Computed values

r2SCAN predicts that Sn3MnZr5 [P6_3/mcm, no. 193] has a magnetic moment of 0.00 μB per formula unit.
r2SCAN gives BePd2Si [P2_1, no. 4] a total magnetic moment of 0.00 μB per formula unit.